Computed values

orthorhombic Mg₂Au₅Zn [Pbam] / r2SCAN / ratio of absorption cross-section to particle volume for a small sphere suspended in water at wavelengths of 400 to 700 nm: 18 μm²/μm³ / ratio of absorption cross-section to particle volume for a small sphere suspended in water at wavelengths of 700 to 1350 nm: 2.1 μm²/μm³
HfPt5Al [P4/mmm] / r2SCAN / ratio of absorption cross-section to particle volume for a small sphere suspended in water at wavelengths of 400 to 700 nm: 7.4 μm²/μm³ / ratio of absorption cross-section to particle volume for a small sphere suspended in water at wavelengths of 700 to 1350 nm: 3.2 μm²/μm³
tetragonal Ba₂Ag₃Au₄In [P4̄m2] / r2SCAN / ratio of absorption cross-section to particle volume for a small sphere suspended in water at wavelengths of 400 to 700 nm: 30 μm²/μm³ / ratio of absorption cross-section to particle volume for a small sphere suspended in water at wavelengths of 700 to 1350 nm: 5.6 μm²/μm³
orthorhombic YGe₂ [Cmmm] / r2SCAN / ratio of absorption cross-section to particle volume for a small sphere suspended in water at wavelengths of 400 to 700 nm: 17 μm²/μm³ / ratio of absorption cross-section to particle volume for a small sphere suspended in water at wavelengths of 700 to 1350 nm: 5.5 μm²/μm³
cubic MgNbNiIr [F4̄3m] / r2SCAN / ratio of absorption cross-section to particle volume for a small sphere suspended in water at wavelengths of 400 to 700 nm: 9.8 μm²/μm³ / ratio of absorption cross-section to particle volume for a small sphere suspended in water at wavelengths of 700 to 1350 nm: 4.3 μm²/μm³
rhombohedral ScZrSb₂ [R3̄m] / r²SCAN+rVV10 / ratio of absorption cross-section to particle volume for a small sphere suspended in water at wavelengths of 400 to 700 nm: 13 μm²/μm³ / ratio of absorption cross-section to particle volume for a small sphere suspended in water at wavelengths of 700 to 1350 nm: 8.0 μm²/μm³
monoclinic CaY₃Pt₄ [Pm] / r2SCAN / ratio of absorption cross-section to particle volume for a small sphere suspended in water at wavelengths of 400 to 700 nm: 15 μm²/μm³ / ratio of absorption cross-section to particle volume for a small sphere suspended in water at wavelengths of 700 to 1350 nm: 6.9 μm²/μm³
triclinic Au₅Al₂Sn₂ [P1̄] / r2SCAN / ratio of absorption cross-section to particle volume for a small sphere suspended in water at wavelengths of 400 to 700 nm: 14 μm²/μm³ / ratio of absorption cross-section to particle volume for a small sphere suspended in water at wavelengths of 700 to 1350 nm: 3.1 μm²/μm³
tetragonal TaPd₂Zn [P4/mmm] / r2SCAN / ratio of absorption cross-section to particle volume for a small sphere suspended in water at wavelengths of 400 to 700 nm: 19 μm²/μm³ / ratio of absorption cross-section to particle volume for a small sphere suspended in water at wavelengths of 700 to 1350 nm: 4.5 μm²/μm³
3R-CaGe₂ [R3̄m] / r2SCAN / ratio of absorption cross-section to particle volume for a small sphere suspended in water at wavelengths of 400 to 700 nm: 7.0 μm²/μm³ / ratio of absorption cross-section to particle volume for a small sphere suspended in water at wavelengths of 700 to 1350 nm: 1.4 μm²/μm³
tetragonal NbNi₂Ru [P4/mmm] / r2SCAN / ratio of absorption cross-section to particle volume for a small sphere suspended in water at wavelengths of 400 to 700 nm: 8.1 μm²/μm³ / ratio of absorption cross-section to particle volume for a small sphere suspended in water at wavelengths of 700 to 1350 nm: 2.1 μm²/μm³
θ-CuGa₂ / r2SCAN / ratio of absorption cross-section to particle volume for a small sphere suspended in water at wavelengths of 400 to 700 nm: 8.5 μm²/μm³ / ratio of absorption cross-section to particle volume for a small sphere suspended in water at wavelengths of 700 to 1350 nm: 3.8 μm²/μm³